Simulation summary

r²SCAN predicts that the (11-21) surface of Hf3Co2Zn3 in P-62m has a surface energy per unit area of 1.82 J/m2. PBEsol predicts that a Ni2Se3(0001) slab in R-3c (thickness t = 5.2 Å) has a surface energy per unit area of 0.60 J/m2. r²SCAN gives an In2CuCa(0 1 0) slab in Cmcm (Ca termination above 2 In) a surface energy per unit area of 0.70 J/m2. HSE03 gives the (1 0 1) surface of vanadium dioxide(R) (thickness t = 9.5 Å) (remark: doubtful: it includes the strain energy of another functional's geometry) a surface energy per unit area of 0.86 J/m2. r²SCAN gives a Zr3O(10-13) slab in P6222 a surface energy per unit area of 1.83 J/m2. r2SCAN+U+rVV10 gives the (011) surface of CuCrO4 in Cmcm a surface energy per unit area of 0.63 J/m2. PBEsol gives a CuAl2-type iron digermanide(1 0 0) slab (thickness t = 11.6 Å) a surface energy per unit area of 1.57 J/m2. r²SCAN gives a PdZrAs(0 1 1) slab in Pmmn a surface energy per unit area of 1.55 J/m2. PBEsol predicts that the (100) surface of Ti2PdNi2 in P4/mbm (13.5 Å film) has a surface energy per unit area of 2.43 J/m2. r2SCAN+rVV10 gives a SnSb2Te4(1 0 -1) slab in P2/m a surface energy per unit area of 0.28 J/m2. HSE06 predicts that the (001) surface of YPo in Fm-3m (12.5 Å film) (remark: doubtful: it includes the strain energy of another functional's geometry) has a surface energy per unit area of 0.05 J/m2. r²SCAN predicts that a hexagonal indium nitride(20-21) slab has a surface energy per unit area of 1.73 J/m2. r²SCAN gives the (0 3 1) surface of Bi2WO6 (bismuth tungstate) in Aea2 a surface energy per unit area of 0.71 J/m2. r²SCAN predicts that a Sn4TiZr3O12(02-21) slab in R3m (remark: may be polar) has a surface energy per unit area of 0.82 J/m2. PBEsol gives a CrTiAs(0001) slab in P-62m (nonmagnetic calculation) a surface energy per unit area of 2.54 J/m2. r²SCAN gives a CuP15(0 1 -1) slab in P-1 a surface energy per unit area of 0.12 J/m2.